compound, space group, system, theory, result
C₃₀H₃₀ClNO₆S, #1, -, r²SCAN+rVV10, mean atomic volume 9.8 A^3/atom
HfS1.481Te0.519, P-3m1, random alloy, r²SCAN+rVV10, mean nearest-neighbour Hf–S distance 2.55 Å; mean nearest-neighbour Hf–Te distance 2.88 Å
MgCdSi2P4, I-4, Cd vacancy, r²SCAN with HSE06 band edges, no. of unpaired electrons for defect charge -1 1; no. of unpaired electrons for defect charge -2 0.00
MgMoN2, P63/mmc, "+4.5% biaxial strain in the (10-10) plane, other dimensions held", HSE06, min. optical phonon freq. at Γ (imag. as negative) 94.83 1/cm
K₂NaScF₆, -, "thin film exposing the (100) face, ~12 Å thick, outermost F replaced by Cl", HSE06, E_vac − E_CBM 2.62 eV
Fe₂Ga₃(0001), #164, "Ga-terminated, with Fe beneath", r²SCAN, vertical relaxation of surface gallium (negative towards the centre of the slab) 0.06 Å
TiNb₄C₄, #87, -, PET-MAD-S 1.6 (machine-learned potential), mean atomic volume 12.3 A^3/atom
Gd₃InO₆, #36, calculated at 600 K, r²SCAN, 50% quantile of the κL-weighted phonon frequency distribution for a 100 nm grain size 55 1/cm; 90% quantile of the κL-weighted phonon frequency distribution for a 100 nm grain size 200 1/cm
C₁₂H₉ClN₂O₄, #2, -, r²SCAN+rVV10, me* (DOS) 3.3 mₑ; CB effective density of states at 300 K 1.5e+20 per cm³; energy separation between the two lowest conduction bands 0.03 eV; hole mass 1.7 mₑ; mh* (DOS) 2.2 mₑ; Nv at 300 K 7.9e+19 per cm³
CsPuO₄, #14, -, r²SCAN, mean atomic volume 18.5 A^3/atom
Pd₈In₂Se, #71, -, r²SCAN, density of states at the Fermi energy 0.42 per eV per atom
SrPd₃AgAu, #187, -, r²SCAN, magnitude of CQ(Pd) 102 MHz; highest nuclear quadrupole resonance frequency of palladium 28.5 MHz; Vzz at the Ag nucleus -12.6 ×10²¹ V/m²; electric field gradient asymmetry η at the silver nucleus 0.00